At the r2SCAN+rVV10 level, orthorhombic L-cysteine (C₃H₇NO₂S) shows an electrons per atom (filled shells, N 2p) of 3.9, a band centre from the valence band top (filled shells, N 2p) of -6.94 eV, an electrons per atom (filled shells, S 3p) of 4.3 and a band centre from the valence band top (filled shells, S 3p) of -2.04 eV.
According to PBEsol, MoW₃ (space group Immm) (ε_biax = +1% in the (010) plane) (remark: without LO-TO splitting) has a highest zone-center phonon frequency of 246 cm⁻¹.
At the r2SCAN+U level, the (110) face of Fe₂O₂(TeO₃) (space group P2₁/c) shows a surface energy of 0.77 J/m².
At the r2SCAN+rVV10 level, BiB2Se6 (space group P2/c) shows a volume of 28.7 Å³ per atom.
According to PET-OMAD-S+D3(BJ) (machine-learned potential), AgAl₄InSe₈ (space group P4̄2m) has a highest zone-centre vibration of the computed cell of 416.7 cm⁻¹ and an energy of mixing from AgIn5Se8 and AgAl5Se8 in the P-42m structure of -2.845 meV/atom.
At the r²SCAN level, Cu₂Al₂Se₃S (space group C2) shows a strongest Raman line of 247 cm-1, a strongest Raman line percent of area of 32, a strongest Raman line efficiency of 940 ×10⁻⁹ per cm per sr, a total Raman efficiency of 2900 ×10⁻⁹ per cm per sr and a mean electronic permittivity of 6.71.
At the r2SCAN+rVV10 level, IrF₅ (space group C2/c) shows an elastic constant (C11) of 43.6 GPa, an elastic constant (C12) of 11.8 GPa, an elastic constant (C13) of 20.9 GPa, an elastic constant (C22) of 39.0 GPa, an elastic constant (C23) of 13.4 GPa and an elastic constant (C33) of 117 GPa.
At the DD-RSH-CAM level, Ti at an interstitial site (Tiᵢ) in AlN shows a zero phonon line (electron capture at charge +3) of 3.72 eV, a relaxation energy (electron capture at charge +3) of 0.91 eV, an emission peak if radiative (electron capture at charge +3) of 2.81 eV and an emission width at 300 K (electron capture at charge +3) of 0.70 eV.
According to r²SCAN, the (0001) face of Y₅Ge₃ (space group P6₃/mcm) (alternative slab cut) has a surface energy of 1.20 J/m².
According to r2SCAN+rVV10, BiSn4S5 (space group I4) has a formation energy of -0.36 eV per atom.
At the r²SCAN level, Sc₄NiRu₂Sn (space group R3̄m) shows a site moments (Ni) of 0.54 μB, a site moments (Ru) of 0.27 μB and a site moments (Sn) of 0.04 μB.
According to r²SCAN, a neutral Mg vacancy in Mg3NF3 (space group Pm-3m) (Mg-rich) has a unrelaxed formation energy of 6.88 eV and a change of net moment of 2 μB.
At the r2SCAN+rVV10 level, As₂TeSe₆ (space group C2/m) shows a calculated band gap of 0.00 eV.
At the SevenNet-0 (machine-learned potential) level, HfPtCo₄ (space group F4̄3m) shows a volume of 13.1 Å³ per atom.
According to r²SCAN, ScMg₂Au₄Zn (space group R3̄m) has a formation energy of -0.57 eV per atom.
According to HSE06, YCu3P2 (space group P-3m1) has a formation energy of -0.70 eV per atom.
At the r²SCAN level, La3MgAlS7 (space group P63) shows a largest Pockels coefficient of 1.90 pm/V, a largest n3r of 28.4 pm/V and a largest n3r over the permittivity along the field of 1.42 pm/V.
At the r2SCAN+rVV10 level, Ti₂SeS₃ (space group R3̄m) shows a colour CIELAB (L*) of 70, a colour CIELAB (a*) of -1, a colour CIELAB (b*) of 23 and a colour CIELAB (C*) of 23.
At the r²SCAN level, CuSnO(AsO₄) (space group C2/c) shows a nearest neighbours (As–O) of 1.69 Å, a nearest neighbours (Cu–O) of 1.91 Å and a nearest neighbours (Sn–O) of 2.00 Å.
At the r²SCAN level, Ni₂ScIn₂SnO₈ (space group C2/m) shows a volume of 12.3 Å³ per atom.
At the r²SCAN level, Zr₃Fe₂In₃ (space group P6̄2m) shows a site moments (Zr) of -0.40 μB and a site moments (Fe) of 2.27 μB.
According to r²SCAN, SrRh2Sn2 (space group P4/nmm) has a colour CIELAB (L*) of 79, a colour CIELAB (a*) of 0.00, a colour CIELAB (b*) of 7 and a colour CIELAB (C*) of 7.
According to r²SCAN, SrCoAl₄ (space group Pmma) has a quadrupole coupling size (Co) of 12.0 MHz and a highest NQR line (Co) of 2.41 MHz.
According to r²SCAN, Ba₂CaBiO₅ (space group Cmc2₁) has a reflectance (450 nm) of 13 %, a reflectance (550 nm) of 12 %, a reflectance (633 nm) of 10 % and a reflectance (650 nm) of 10 %.
At the r²SCAN level, Ba2Pd4SnSb3 (space group P-4m2) shows an interband ε2 (0.5 eV) of 74, an interband ε2 (0.75 eV) of 29, an interband ε2 (1 eV) of 22, an interband ε2 (1.25 eV) of 20, an interband ε2 (1.5 eV) of 12 and an interband ε2 (2 eV) of 7.3.
At the r²SCAN level, BaIr2Ga2B (space group P4/mmm) shows a states at the Fermi level of 0.41 per eV per atom.
At the r2SCAN with HSE06 band edges level, H at an interstitial site (Hᵢ) in CaMgB₁₄ (space group Imma) (Δμ at the growth limit of lowest defect ΔH_f) shows a formation energy with Fermi level in mid gap of 0.58 eV.
At the r2SCAN+rVV10 level, hexagonal VB₂(101̄2)/cubic RuAl(100) shows a work of separation of 6.57 J/m², a shortest distance across of 2.16 Å and a contact potential of -0.768 eV.
At the r2SCAN+rVV10 level, non-crystalline Si₈₅O₉H₆ (at.%, density 2.171 g/cm³) (remark: a learned potential made the glass) shows a Cahill-Pohl minimum thermal conductivity at 300 K of 1.0 W/(m K), a Cahill-Pohl minimum thermal conductivity at high temperature of 1.2 W/(m K), a longitudinal speed of sound of 7.20 km/s and a transverse speed of sound of 4.24 km/s.
At the r²SCAN level, BaCuInF7 (space group C2/c) shows an elastic constant (C44) of 26.0 GPa, an elastic constant (C55) of 27.9 GPa, an elastic constant (C66) of 31.1 GPa, an elastic constant (C15) of -8.8 GPa, an elastic constant (C25) of -6.5 GPa and an elastic constant (C35) of -11.4 GPa.
At the r2SCAN with HSE06 band edges level, Sn on In's site in AgIn(SO4)2 (space group C2/m) (in the growth that favours it most) shows a formation energy with Fermi level at valence band top (charge +1) of -1.52 eV, a formation energy with Fermi level at valence band top (charge 0) of 1.32 eV and a formation energy with Fermi level at valence band top (charge -1) of 3.43 eV.
At the r2SCAN+rVV10 shifted to the HSE06 gap level, LaTeI (space group Pmmn) shows a calculated onset above band gap of 0.30 eV, an onset of direct absorption at 10 per μm of 3.02 eV, a direct absorption at 589 nm of 0.00 per μm and an efficiency of an ideal solar cell 0.5 μm thick by direct absorption of 5.8 %.